Crystal & Symmetry & Functional & Result \\
\hline
Rb4K2Fe2O5 & C2/m & r2SCAN meta-GGA & volume of the unit cell (26 atoms) 554.1 Å³ \\
K8HC13O(OH)7 & P-1, no. 2 & r2SCAN+rVV10 & volume of the unit cell (74 atoms) 918.3 Å³ \\
silicon dioxide & P6_522, no. 179 & SevenNet-l3i5 (machine-learned potential) & volume of the unit cell (Z = 6) 331.4 Å³ \\
ordered Cd0.5Zn0.5S0.5Se0.5 & P-6m2, no. 187 & optB88-vdW & volume of the unit cell (8 atoms) 216.3 Å³ \\
ZrNbSi & Pnma, no. 62 & r2SCAN meta-GGA & volume of the unit cell (Z = 4) 216.7 Å³ \\
WAg2Cu & I4/mmm, no. 139 & PET-OMat-S (machine-learned potential) & volume of the unit cell (Z = 2) 125.8 Å³ \\
EuGa2Se4 & Cccm, no. 66 & r2SCAN meta-GGA & volume of the unit cell 743.4 Å³; number of formula units Z 4; volume per atom 26.55 Å³ \\
Ba2SrV2O8 & R3m & r2SCAN+rVV10 & volume of the unit cell (hexagonal axes, 39 atoms) 585.4 Å³ \\
Mg2AuGaS4 & I-42m, no. 121 & r2SCAN meta-GGA & volume of the unit cell 349.9 Å³; number of atoms in the cell 16 \\
Li3Fe2SbO6 & Cm, no. 8 & r2SCAN+U & volume of the unit cell 236.9 Å³; number of atoms in the cell 24 \\
LuNbSe4 & P2/c, no. 13 & DFT (PBEsol) & volume of the unit cell 281.7 Å³; number of formula units Z 2; volume per atom 23.47 Å³ \\
ScPt2Al & P6_3/mmc, no. 194 & PET-OMat-S (machine-learned potential) & volume of the unit cell (Z = 2) 138.6 Å³ \\
HgBiSb & P3m1 & HSE06 hybrid DFT & volume of the unit cell 96.15 Å³; number of atoms in the cell 3 \\
TaNbMo2 & Pmmm & DFT-LDA & volume of the unit cell 64.18 Å³; number of formula units Z 1 \\
V6GaPd & Pm-3, no. 200 & MACE-MPA-0 (machine-learned potential) & volume of the unit cell 109.6 Å³; number of atoms in the cell 8; volume per atom 13.70 Å³ \\
BaNi2Sn2 & C2/m, no. 12 & r2SCAN meta-GGA & volume of the unit cell 233.2 Å³; number of formula units Z 2 \\
Rb2TlAs & Amm2, no. 38 & MACE-MPA-0+D3(BJ) (machine-learned potential) & volume of the unit cell 304.4 Å³; number of formula units Z 2 \\
ilmenite-type CuVO3 & R-3 & r2SCAN+U & volume of the unit cell (hexagonal axes, Z = 6) 296.1 Å³ \\
RePd7Pt & Imm2, no. 44 & DFT (PBEsol) & volume of the unit cell 260.9 Å³; number of atoms in the cell 18 \\
Cd5SeTe4 & R3m, no. 160 & Stillinger-Weber (force field) & volume of the unit cell (hexagonal axes) 979.6 Å³; number of formula units Z 3; volume per atom 32.65 Å³ \\
HfRu2Al & R-3m, no. 166 & r2SCAN meta-GGA & volume of the unit cell (hexagonal axes) 181.3 Å³; number of formula units Z 3 \\
MgAg3Ga3 & R-3m & DFT (PBEsol) & volume of the unit cell (hexagonal axes) 774.7 Å³; number of atoms in the cell 42 \\
V5RhSi2 & P-4m2, no. 115 & r2SCAN+SOC & volume of the unit cell (8 atoms) 101.9 Å³ \\
ordered RuGe0.5Si0.5 & P4/mmm, no. 123 & DFT (PBEsol) & volume of the unit cell (4 atoms) 51.67 Å³ \\
TaNb5CN2 & Cm, no. 8 & PET-OMat-S (machine-learned potential) & volume of the unit cell (Z = 2) 250.4 Å³ \\
ordered CaTe0.25S0.75 & Pm-3m, no. 221 & HSE06 hybrid DFT & volume of the unit cell 205.2 Å³; number of atoms in the cell 8; volume per atom 25.65 Å³ \\
Cd6ZnSeTe6 & Cm, no. 8 & DFT (PBE) & volume of the unit cell 959.3 Å³; number of atoms in the cell 28 \\
CaCu3Zn2 & Cccm, no. 66 & r2SCAN meta-GGA & volume of the unit cell 374.6 Å³; number of atoms in the cell 24; volume per atom 15.61 Å³ \\
niobium diarsenide & Pa-3, no. 205 & DFT (PBEsol) & volume of the unit cell 249.1 Å³; number of atoms in the cell 12 \\
Ho3CrO6 & R-3, no. 148 & r2SCAN meta-GGA & volume of the unit cell (hexagonal axes) 790.2 Å³; number of atoms in the cell 60 \\
Co3NiPt5 & I4mm, no. 107 & r2SCAN meta-GGA & volume of the unit cell (18 atoms) 243.2 Å³ \\
Pr2Mn2O3Se2 & I4/mmm, no. 139 & r2SCAN meta-GGA & volume of the unit cell (Z = 2) 319.5 Å³ \\